Computed values

At the DFT (r2SCAN) level, the Co-Ru-Ga compound Co3RuGa4 in No. 47 shows a magnetic moment of 0.00 μB per formula unit.